Simulation summary

| Compound | Space group | Method | Remark | Result |
|---|---|---|---|---|
| ZnCrTiSe3S | Cmcm | r2SCAN+rVV10 | - | total magnetic moment per formula unit 3.5 μB |
| CuAsTeSe | Pnma, orthorhombic | HSE06 | - | total magnetic moment 0.00 μB per formula unit |
| AgCo2Rh | P3m1, trigonal | PW91 | another spin order may be lower | total spin moment 3.87 μB/formula unit |
| MnCu3Te2S2 | Cmm2, orthorhombic | r2SCAN | - | net magnetic moment 2.06 μB per formula unit |
| AgFeSb | P4/nmm | HISS | another spin order may be lower | net moment per formula unit 2.90 μB |
| AlSr2SbO6 | R-3, rhombohedral | r2SCAN | - | net magnetic moment 0.00 μB per formula unit |
| KAg2F7 | C2/c | r2SCAN | - | magnetic moment 0.00 μB/formula unit |
| Al3Tl4Si3O12Cl | P-43n, cubic | r2SCAN | - | total magnetic moment 0.00 μB/formula unit |
| NOF | P212121 | r2SCAN+rVV10 | - | magnetic moment per formula unit 0.00 μB |
| Ti2V2O7 | C2/m, monoclinic | HSE06 | other calculations of this phase find no net moment | total spin moment 4.00 μB per formula unit |
| NiMnBaSbAs | C2221, orthorhombic | r2SCAN | another spin order may be lower | magnetic moment 3.07 μB per formula unit |
| Ni2Co3Y | Cmmm, orthorhombic | revPBE | - | total magnetic moment per formula unit 4.91 μB |
| BaIBr | P3m1, trigonal | rev-vdW-DF2 | - | net magnetic moment 0.00 μB/formula unit |
| ZnPd2Ni | P4/mmm, tetragonal | r2SCAN | doubtful; other calculations of this phase find no net moment | magnetic moment per formula unit 0.75 μB |
| FeLaSi2 | Cmcm, orthorhombic | r2SCAN | - | total spin moment 0.00 μB/formula unit |
| Pt5Mg2Si3 | P4/mbm, tetragonal | r2SCAN+rVV10 | - | total magnetic moment 0.00 μB per formula unit |
| LiSi2N3 | Cmc21, orthorhombic | r2SCAN | - | magnetic moment per formula unit 0.00 μB |
| olivine-type Ca2SiSe4 | - | r2SCANh | - | net magnetic moment 0.00 μB/formula unit |
| Fe2As | P4/nmm | PBE0 | - | magnetic moment 6.03 μB/formula unit |
| La3Mg3Ni2Zn | P-62m | PBEsol | - | total magnetic moment 0.00 μB per formula unit |
| Lu6UO12 | R-3 | r2SCAN | - | total magnetic moment 0.00 μB/formula unit |
| Mn4PdCo3 | Im-3m, cubic | r2SCAN | another spin order may be lower | magnetic moment 17.31 μB/formula unit |
| Y2La3Ge3 | P63/mcm, hexagonal | r2SCAN | the magnetic order is undecided | net moment per formula unit 2.45 μB |
| HfLi2I6 | R3, rhombohedral | r2SCAN+rVV10 | - | total magnetic moment per formula unit 0.00 μB |